Computed values

At the DFT (r2SCAN) level, Mg replacing Ga or In at the interface of In0.5Ga0.5As grown on InP(001) (1.43×10¹⁴ per cm²) shows an energy difference ΔE (Ga site in the bulk-like region of In0.5Ga0.5As minus main interfacial site) of -0.07 eV.
At the DFT (r2SCAN) level, As in place of Si at the interface of SiO2 on Si(111), abrupt model (1.95×10¹⁴ per cm²) (remark: energies inside the oxide are probably several eV too high; an idealized interface; this method failed its lab check) shows an energy difference ΔE (O site in the bulk-like region of SiO2 minus main interfacial site) of 1.46 eV.
At the DFT (r2SCAN) level, substitutional Al on Ge or Si sites at the Si0.5Ge0.5/Si(110) interface (1.19×10¹⁴ per cm²) (remark: the alloy is an ordered stand-in) shows an energy on the substitutional site in the interior of Si relative to the main interface site of 0.30 eV, a ΔE vs. main interface site (Si site, atomic layer 5 of Si) of 0.30 eV, an energy at the substitutional site in the third Si atomic layer relative to the main interface site of 0.27 eV, an energy with respect to the main interfacial site when replacing Si in the first atomic layer of silicon of 0.13 eV, an energy with respect to the main interfacial site when replacing silicon in the first atomic layer of Si0.5Ge0.5 of 0.10 eV and an energy with respect to the main interfacial site when replacing germanium in the first atomic layer of Si0.5Ge0.5 of 0.05 eV.
At the DFT (r2SCAN) level, N segregated at the SiO2/Si(001) interface on the Si site, graded interface model (1.69×10¹⁴ per cm²) (remark: another sort of site lies lower; a nearly equal site gives another shift; energies inside the insulator are largely the cost of charging the slab; an idealized interface; this method failed its lab check) shows a ΔE(X_O, interface) vs. main interface site of -0.70 eV, an energy difference ΔE (O site in the bulk-like region of SiO2 minus main interfacial site) of 0.36 eV and an energy difference ΔE (Si site in the bulk-like region of SiO2 minus main interfacial site) of 12.60 eV.
At the hybrid DFT (HSE06) level, the InAs/GaSb(001) heterojunction with an interfacial Sc_Ga defect (1.33×10¹⁴ per cm²) shows an energy difference ΔE (Ga site in the bulk-like region of GaSb minus main interfacial site) of 0.07 eV, a site energy w.r.t. the main interface site (substituting for Ga, 4th GaSb atomic layer) of 0.08 eV and an energy at the Ga site in the second atomic layer of GaSb relative to the main interface site of 0.00 eV.
According to hybrid DFT (HSE06), gallium replacing silicon at the interface between NiSi(212) and Si(001) (1.69×10¹⁴ per cm²) (remark: the contact is strongly strained; this method puts another site lower; an idealized interface; the same calculation in r2SCAN failed its lab check) has an energy on the substitutional site in the interior of Si relative to the main interface site of 1.21 eV, an energy at the substitutional site in the third Si atomic layer relative to the main interface site of 0.61 eV, an energy at the Si site in the second atomic layer of NiSi relative to the main interface site of -0.10 eV and an energy difference ΔE (Si site in the bulk-like region of NiSi minus main interfacial site) of 0.26 eV.